DFT results

MS-B86bl run on Au7Ni [Fm-3m] finished: conventional cell volume = 521.2 Å³, number of formula units Z = 4
PBE run on Ga2PdGd [Cmcm] finished: conventional cell volume (Z = 4) = 305.4 Å³
r2SCAN run on PtBaRb2O4 [I-4m2] finished: conventional cell volume = 297.6 Å³, number of formula units Z = 2
HSE06+D3(BJ) run on SnPtTe3S [P3m1] finished: conventional cell volume = 144.4 Å³, number of atoms in the cell = 6
PET-OMat-S (machine-learned potential) run on Pd11NiCo2Sb2 [I4/mmm] finished: conventional cell volume (Z = 2) = 488.1 Å³
r2SCAN run on Co3Y2Si6 [P-3m1] finished: conventional cell volume (Z = 1) = 165.6 Å³
r2SCAN run on AgNaTe [Cmme] (remark: doubtful: it relaxed to a cell whose proportions differ from the given one's by over 8%) finished: conventional cell volume = 390.9 Å³, number of formula units Z = 4, volume per atom = 32.57 Å³
MACE-MPA-0 (machine-learned potential) run on Bi2Li3K3 [P-6m2] finished: conventional cell volume (8 atoms) = 277.4 Å³, volume per atom = 34.67 Å³
SevenNet-l3i5 (machine-learned potential) run on D03 W3Ta finished: conventional cell volume (Z = 4) = 265.8 Å³
PBEsol run on Nb3SrO6 [R3m] finished: conventional cell volume (hexagonal axes, 30 atoms) = 352.7 Å³
r2SCAN run on In2AuPd8 [C2/m] finished: conventional cell volume (22 atoms) = 351.8 Å³
HSE06 run on AgNa3Se2 [P-4m2] finished: conventional cell volume = 147.6 Å³, number of formula units Z = 1
rVV10+SOC run on ZnZr3P [Cmcm] finished: conventional cell volume = 406.2 Å³, number of atoms in the cell = 20
r2SCAN run on yttrium pyrogermanate [C2/m] finished: conventional cell volume = 310.2 Å³, number of atoms in the cell = 22
r²SCAN+D4 run on CdHg3MgSe5 [Imm2] finished: conventional cell volume = 569.4 Å³, number of formula units Z = 2
r2SCAN run on CuCoO5As [C2/c] finished: conventional cell volume (Z = 4) = 337.0 Å³, volume per atom = 10.53 Å³
PBEsol run on Ti3WHfC5 [R3m] finished: conventional cell volume (hexagonal axes) = 312.4 Å³, number of atoms in the cell = 30
HSE06 run on tricobalt tetrasulfide [Fd-3m] finished: conventional cell volume (56 atoms) = 871.9 Å³
LDA run on PtLaGe3 [I4mm] finished: conventional cell volume (10 atoms) = 194.2 Å³
r2SCAN run on Ta4N [I41md] finished: conventional cell volume = 312.2 Å³, number of formula units Z = 4
r2SCAN run on VTaNa2O6 [R3] finished: conventional cell volume (hexagonal axes, 30 atoms) = 335.7 Å³
PBEsol run on lanthanum zinc titanate [P21/c] finished: conventional cell volume (Z = 2) = 243.5 Å³, volume per atom = 12.17 Å³
PBEsol run on AuSrO2 [R-3m] finished: conventional cell volume (hexagonal axes, 12 atoms) = 233.6 Å³, volume per atom = 19.47 Å³
r2SCAN run on Hf2CdSrO6 [P42/nmc] finished: conventional cell volume = 521.2 Å³, number of atoms in the cell = 40
PET-OMat-S (machine-learned potential) run on Cu5RhMo2 [Amm2] finished: conventional cell volume (16 atoms) = 211.6 Å³
r²SCAN+rVV10 run on Ag3TeBr [R32] finished: conventional cell volume (hexagonal axes) = 403.6 Å³, number of atoms in the cell = 15, volume per atom = 26.91 Å³
MACE-MPA-0 (machine-learned potential) run on La2PdIrIn4 [Amm2] finished: conventional cell volume (16 atoms) = 384.1 Å³, volume per atom = 24.01 Å³
r2SCAN run on AgMo6C [R-3m] finished: conventional cell volume (hexagonal axes, Z = 3) = 362.6 Å³, volume per atom = 15.11 Å³
r2SCAN run on SiCoGe [Pnma] finished: conventional cell volume = 168.0 Å³, number of atoms in the cell = 12
PBEsol run on 3R-CuInO2 finished: conventional cell volume (hexagonal axes) = 164.2 Å³, number of formula units Z = 3
SevenNet-l3i5 (machine-learned potential) run on mercuric sulfate [Pmn21] finished: conventional cell volume (12 atoms) = 164.3 Å³
PET-OMat-S (machine-learned potential) run on Ga4NiCoBa2 [P-1] finished: conventional cell volume = 360.1 Å³, number of atoms in the cell = 16